Calculated properties

r²SCAN predicts that MgBe2H6 [C2/c] has an E_hull (compound itself excluded from the hull) of 11 meV/atom.